Simulation summary

compound & symmetry & method & net magnetic moment [μB per formula unit] \\
\hline
orthorhombic Au₂Lu₅Te₂ & Cmce & r2SCAN+rVV10 & 0.00 \\